{"compound": "BaIrIn4", "space_group": "Cmcm, No. 63", "method": "r²SCAN", "unit cell volume [Å³]": 619.0, "number of atoms in the cell": 24}
{"compound": "Ni3Se2", "space_group": "Cmcm, No. 63", "method": "PET-OMAD-S (machine-learned potential)", "unit cell volume (Z = 4) [Å³]": 267.6, "volume per atom [Å³]": 13.38}
{"compound": "Li2SrGa2", "space_group": "I4/mmm, No. 139", "method": "GGA-PBE", "unit cell volume (Z = 2) [Å³]": 224.1}
{"compound": "Sc4CoIr2Zn", "space_group": "R-3m, No. 166", "method": "r²SCAN", "unit cell volume (hexagonal axes) [Å³]": 402.5, "number of formula units Z": 3}